Calculated properties

Crystal & Space group & System & Method & Result \\
\hline
Ag2HgSnTeSe3 & Cm, #8 & - & r2SCAN+rVV10 & elastic constant (C11) 65.5 GPa; elastic constant (C12) 24.0 GPa; elastic constant (C13) 37.1 GPa; elastic constant (C22) 55.1 GPa; elastic constant (C23) 33.3 GPa; elastic constant (C33) 49.5 GPa \\
W2CoIr5 & Amm2, #38 & - & r²SCAN & states at the Fermi level 0.60 per eV per atom \\
CaAg2F4 & Cmmm, #65 & (241) surface plane, 2 F termination above CaAg2, from the bulk band edges & HSE06 & surface ionization energy 7.18 eV \\
MgSnP2O8 & C2/m, #12 & - & mTASK & calculated band gap 5.08 eV \\